DFT results

Compound  Symmetry  Case  Method  Remark  Result
inverse spinel MgGa2O4  No. 74  O_{i}  r2SCAN with HSE06 band edges  further charges may be stable  emission FWHM at room temperature for electron capture in charge state +1 0.74 eV
AgGa2AsSe2  No. 119  Ni_{Ga}  r2SCAN+rVV10 with HSE06 band edges  -  emission FWHM at room temperature for electron capture in charge state 0 0.21 eV
Ba4SeS3  Cmmm  N on S's site, site 2d at 0 0 0.5  r2SCAN+rVV10 with HSE06 band edges  -  PL FWHM (300 K, hole capture, initial charge -1) 0.42 eV
ZnWO4  No. 13  Li_{Zn}  r2SCAN with HSE06 band edges  -  emission FWHM at room temperature for electron capture in charge state 0 0.69 eV
sapphire (Al2O3)  -  Hf_{Al}  HSE  further charges may be stable  PL FWHM (300 K, hole capture, initial charge 0) 0.76 eV
1T-HfS2  No. 164  P_{S}  DD-RSH-CAM  -  emission FWHM at room temperature for electron capture in charge state 0 0.39 eV
hexagonal Ga2S3  No. 169  N_{S}, Wyckoff position 6a (0.0, 0.35, 0.87)  r2SCAN with HSE06 band edges  further charges may be stable  emission FWHM at room temperature for electron capture in charge state 0 0.43 eV
Zr5Ti7O24  No. 7  Nb_{Ti}, Wyckoff position 2a (0.35, 0.08, 0.75)  r2SCAN with HSE06 band edges  -  PL FWHM (300 K, hole capture, initial charge 0) 0.54 eV
Ga4SnS7  No. 7  S_{i}  r2SCAN with HSE06 band edges  further charges may be stable  emission FWHM at room temperature for electron capture in charge state +2 0.47 eV
Ba3Y2O6  No. 139  V_{O}, 8g (0, 0.5, 0.08)  r2SCAN with HSE06 band edges  further charges may be stable  PL FWHM (300 K, hole capture, initial charge +1) 0.57 eV
ordered In0.5Al0.5Sb  No. 122  Sb_{i}  r2SCAN+rVV10 with HSE06 band edges  further charges may be stable  PL FWHM (300 K, hole capture, initial charge -1) 0.19 eV
BiScTe3  R3m  V on Sc's site  r2SCAN+rVV10 with HSE06 band edges  -  emission FWHM at room temperature for electron capture in charge state 0 0.21 eV
Sb2S3  C2/m  Te on Sb's site, site 4i at 0.01 0 0.29  r2SCAN+rVV10 with HSE06 band edges  -  PL FWHM (300 K, hole capture, initial charge -3) 0.31 eV
Bi2Ti2O7  No. 12  O_{i}  r2SCAN with HSE06 band edges  further charges may be stable  emission FWHM at room temperature for electron capture in charge state -1 0.70 eV
ordered Mg0.75Hg0.25Se  No. 215  Li_{Hg}  r2SCAN+rVV10 with HSE06 band edges  further charges may be stable  emission FWHM at room temperature for electron capture in charge state 0 0.45 eV
Si2(CN2)N2  No. 41  N_{Si}  HSE  -  emission FWHM at room temperature for electron capture in charge state 0 0.84 eV